First-principles data

Calculations on orthorhombic F<sub>6</sub>IrTl<sub>3</sub> (Immm, No. 71) with r2SCAN meta-GGA yield an electron DOS effective mass of 1.4 m_e, an effective conduction band density of states (300 K) of 4.3e+19 cm⁻³, an energy separation to the next conduction band of 0.28 eV, a m<sub>h</sub>* of 19 m_e, a m*<sub>DOS</sub>,h of 25 m_e and a hole effective density of states (Nv) at 300 K of 3.1e+21 cm⁻³.